Computed values

compound & space group & case & theory & remark & result \\
\hline
K3Na2ReO6 & C2/m & - & DFT-r2SCAN & - & energy above hull (E$_{hull}$) 9 meV per atom; atomization energy per atom 4.30 eV/atom; mass per unit volume 4.32 g/cm3; formation enthalpy with spin-orbit coupling -1.857 eV/atom \\
Si$_{19}$C$_{50}$H$_{31}$ glass (density 1.668 g/cm³) & - & - & r2SCAN+rVV10 & a learned potential made the glass & harmonic c$_V$ at 100 K 0.284 J/g·K; harmonic c$_V$ at 150 K 0.466 J/g·K; harmonic c$_V$ at 200 K 0.637 J/g·K; harmonic c$_V$ at 250 K 0.793 J/g·K; harmonic c$_V$ at 300 K 0.934 J/g·K; harmonic c$_V$ at 400 K 1.17 J/g·K \\
Hf$_3$Si$_2$ & P4/mbm, tetragonal & - & r2SCAN, harmonic & - & max. phonon freq. (r2SCAN) 418 cm-1; minimum r2SCAN phonon frequency at cell-doubling zone-boundary points (negative if imaginary) 68 cm-1; r2SCAN upper-to-lower edge frequency ratio of the lowest phonon band gap (1 if no gap) 1.905 \\
Ca3AgAu3 & Imm2 & - & DFT-r2SCAN & - & cell volume per atom 24.6 Å^3/atom \\
CuCrSe$_2$ & R3m, rhombohedral & absolute temperature 300 K & DFT-r2SCAN & - & lattice thermal conductivity along the a axis within a single 100 nm grain 1.9 W/m-K; lattice thermal conductivity along the b axis within a single 100 nm grain 1.9 W/m-K; lattice thermal conductivity along the c axis within a single 100 nm grain 1.4 W/m-K \\
Sc$_6$RuTe$_2$ & P$\bar{6}$2m, hexagonal & - & DFT-r2SCAN & - & spectral position of the reflectivity minimum 530 nm; minimum reflectance of the dip 38 % \\
Sr$_3$W$_2$O$_9$ & C2/c, monoclinic & - & DFT-r2SCAN & - & root mean square displacement (RMSD) of Sr along the crystallographic a axis at 298 K 0.091 angstrom; root-mean-square displacement of strontium atoms along b at 298 K 0.091 angstrom; square root of the c-axis mean-square displacement (MSD) of Sr at 298 K 0.099 angstrom; root mean square displacement (RMSD) of W along the crystallographic a axis at 298 K 0.063 angstrom; root-mean-square displacement of tungsten atoms along b at 298 K 0.065 angstrom; square root of the c-axis mean-square displacement (MSD) of W at 298 K 0.060 angstrom \\
NiMnSe4 & P2/m & - & r2SCAN+rVV10 & - & Mn-site V$_{zz}$ 0.80 ×10²¹ V/m²; quadrupole asymmetry parameter for manganese 0.79; magnitude of the Mn quadrupole coupling constant 6.37 MHz; highest pure quadrupole resonance frequency of manganese 1.74 MHz \\
CaScZn$_2$ & P4/mmm, tetragonal & - & DFT-r2SCAN & - & Ca-site V$_{zz}$ 1.97 ×10²¹ V/m²; quadrupole asymmetry parameter for calcium 0.00; magnitude of the Ca quadrupole coupling constant 1.95 MHz; highest pure quadrupole resonance frequency of calcium 0.417 MHz; Sc-site V$_{zz}$ -0.80 ×10²¹ V/m²; quadrupole asymmetry parameter for scandium 0.00 \\
Na$_2$HgSnSe$_4$ & I$\bar{4}$, tetragonal & - & r2SCAN+rVV10 & - & energy separation between the two highest valence bands 0.31 eV \\
ZrPd$_5$ & C2/m, monoclinic & - & DFT-r2SCAN & - & color coordinate L* 80; a* 0.00; CIE b* -1; C* 1 \\
Li$_2$Sr$_2$Mg$_2$SiTe$_3$ & P$\bar{3}$m1, trigonal & - & DFT-r2SCAN & - & G-modulus 27 GPa; elastic modulus (E) 66 GPa \\
PaVO4F & C2/m & - & DFT-r2SCAN & - & mean net atomic charge of Pa from Bader analysis 3.11 e; mean net atomic charge of V from Bader analysis 2.14 e; mean net atomic charge of O from Bader analysis -1.13 e; mean net atomic charge of F from Bader analysis -0.74 e \\
ordered MgTe$_{0.5}$Se$_{0.5}$ & Cm, monoclinic & absolute temperature 300 K & r2SCAN+rVV10 & - & lattice thermal conductivity κ$_L$ in the a direction 8.2 W/m-K; b-axis lattice thermal conductivity 11 W/m-K; c-axis phonon thermal conductivity k$_{ph}$ 8.9 W/m-K \\
Ba$_2$Ag$_3$Zn$_2$ & Cmcm, orthorhombic & - & DFT-r2SCAN & - & reflectivity (450 nm) 56 %; reflectivity (550 nm) 66 %; reflectivity (633 nm) 66 %; reflectivity (650 nm) 66 % \\
ZrCo$_2$B$_2$ & I4/mmm, tetragonal & - & DFT-r2SCAN & - & interband contribution to ε$_2$ at 3 eV 8.7; interband contribution to ε$_2$ at 5 eV 9.5 \\
Mn$_2$Cr$_3$O$_{12}$ & P2$_1$/c, monoclinic & - & r2SCAN+U & - & energy above hull (E$_{hull}$) 35 meV per atom; mass per unit volume 3.22 g/cm3 \\
Mn$_5$PdS$_8$ & F$\bar{4}$3m, cubic & - & DFT-r2SCAN & - & Pd-site V$_{zz}$ 0.00 ×10²¹ V/m² \\
Tl$_3$MnSb$_2$S$_6$ & P$\bar{1}$, triclinic & - & DFT-r2SCAN & - & average electron effective mass 1.20 m_e \\
Cs$_4$PI & R$\bar{3}$m, rhombohedral & - & DFT-PBEsol & - & lowest q = 0 optical phonon frequency ν$_{opt}$ (minus sign if imaginary) 25.59 cm-1 \\
crystalline Zr3HfN4 on amorphous ZrO2 & - & - & DFT-r2SCAN & a learned potential made the glass; this method failed its lab check & effective work function 3.397 eV \\
VPt$_{12}$In$_3$ & P4/mmm, tetragonal & - & DFT-r2SCAN & - & ρ × λ (worst axis) 22.5 ×10⁻¹⁶ Ω m²; charge-current spin polarization P$_j$ -1 % \\
Cs$_2$La$_2$HfSe$_6$ & C2/m, monoclinic & - & DFT-r2SCAN & - & r2SCAN gap without SOC 2.25 eV \\
CuAu$_4$Al$_2$ & R$\bar{3}$m, rhombohedral & - & DFT-r2SCAN & - & computed VBM–CBM gap 0.00 eV \\